At the r²SCAN level, CaHOAt [C2/m] shows a conventional cell volume (Z = 4) of 358.2 Å³.
According to r2SCAN+rVV10, orthorhombic SnSeO₄ [Pnma] has a volume of the unit cell (24 atoms) of 364.3 Å³ and a volume per atom of 15.18 Å³.
According to PBE+D3(BJ), orthorhombic MgPbO₂ (magnesium lead oxide) [Amm2] has a unit cell volume of 113.9 Å³ and a number of formula units Z of 2.
According to optB88-vdW, cubic perovskite SrTiO₃ has a unit cell volume (Z = 1) of 60.88 Å³ and a volume per atom of 12.18 Å³.
According to rVV10, monoclinic Sn₅SiP₆ [Cm] (remark: doubtful: it relaxed to a cell whose proportions differ from the given one's by over 8%) has a cell volume V (Z = 2) of 634.1 Å³.
According to r²SCAN, tetragonal LaRhSn₃ intermetallic [I4mm] has a volume of the conventional unit cell (10 atoms) of 250.9 Å³.
At the LDA level, tetragonal BaCaO₂ (barium calcium oxide) [P4/mmm] shows a unit-cell volume of 68.29 Å³ and a number of atoms in the cell of 4.
According to r²SCAN, brown phase BaNd₂CuO₅ has a volume of the conventional unit cell (Z = 2) of 263.2 Å³.
According to HSE06+D3, BiSbTe3 [C2/m] has a unit cell volume (Z = 4) of 673.4 Å³ and a volume per atom of 33.67 Å³.
At the MACE-MPA-0 (machine-learned potential) level, L12 MnNi3 [Pm-3m] shows a conventional cell volume (Z = 1) of 45.77 Å³.
At the CHGNet 0.3.0+D3(BJ) (machine-learned potential) level, trigonal ZrS₂ (zirconium sulfide) [P3̄m1] shows a unit cell volume of 68.29 Å³ and a number of atoms in the cell of 3.
According to OFR2, tetragonal SnGe₅Si₂ [I4̄] has a unit cell volume of 368.0 Å³ and a number of formula units Z of 2.
At the r²SCAN level, 2H-YCuO2 [P63/mmc] shows a unit cell volume of 122.7 Å³, a number of formula units Z of 2 and a volume per atom of 15.34 Å³.
At the HISS level, L12 Ni₃Ge shows a conventional cell volume (4 atoms) of 43.19 Å³.
At the r2SCAN+SOC level, trigonal SnCSi [P3̄m1] shows a unit cell volume of 104.5 Å³ and a number of atoms in the cell of 6.
At the PBEsol level, hexagonal Ti₄InN₃ (titanium indium nitride) [P6₃/mmc] shows a cell volume V of 185.3 Å³ and a number of atoms in the cell of 16.
According to r2SCAN+rVV10, LuAl3Se6 [P622] has a unit cell volume of 690.8 Å³ and a number of formula units Z of 2.
According to r2SCAN+rVV10, rock-salt InN [Fm-3m] has a unit cell volume (8 atoms) of 100.7 Å³.
At the PBE level, trigonal TiNb₃Mo₂C₃ (titanium niobium molybdenum carbide) [P3m1] shows a volume of the unit cell (9 atoms) of 120.6 Å³ and a volume per atom of 13.40 Å³.
At the r2SCAN+U level, monoclinic Fe₂O₂Cl [C2/m] shows a conventional cell volume of 288.0 Å³ and a number of formula units Z of 4.
According to r²SCAN, Rb3IrH6 [Fm-3m] has a volume of the conventional unit cell (Z = 4) of 654.0 Å³.
At the r²SCAN level, monoclinic Sr₂Hg₄AlInSi₂ [C2] shows a cell volume of 480.2 Å³ and a number of formula units Z of 2.
At the PET-OMat-S (machine-learned potential) level, tetragonal MnMoO₄ (manganese molybdenum oxide) [P4/nbm] (remark: not the ground state) shows a unit cell volume of 140.8 Å³ and a number of atoms in the cell of 12.
According to LDA, trigonal Ge₂Y₂Te₅ [P3̄m1] has a unit cell volume (9 atoms) of 259.4 Å³.
According to r2SCAN+rVV10, rhombohedral Ni₃Te₄ (nickel telluride) [R3̄m] has a volume of the unit cell (hexagonal axes, Z = 3) of 438.9 Å³.
At the PBE level, CsScBr2Cl [P4/mmm] shows a volume of the unit cell (5 atoms) of 156.0 Å³.
At the B3LYP level, orthorhombic SrGa₂S₄ (strontium gallium sulfide) [Fddd] shows a cell volume of 5609 Å³ and a number of formula units Z of 32.
According to BEEF-vdW, H₄NI phase III has a conventional cell volume of 183.1 Å³ and a number of formula units Z of 2.
According to GFN1-xTB (tight binding), 3R-WS₂ (remark: doubtful: it relaxed to a cell whose proportions differ from the given one's by over 8%) has a volume of the unit cell (hexagonal axes) of 152.5 Å³ and a number of atoms in the cell of 9.
According to r²SCAN, monoclinic Hg₂MoTe₂O₈ [C2/c] has a cell volume (Z = 4) of 1009 Å³.
At the rigid-ion Morse (force field) level, tetragonal Sr₃Al₂O₆ (strontium aluminum oxide) [I4/mmm] shows a cell volume (Z = 2) of 287.1 Å³.
At the PBE level, CaZnSi [P63/mmc] shows a unit cell volume of 127.8 Å³ and a number of atoms in the cell of 6.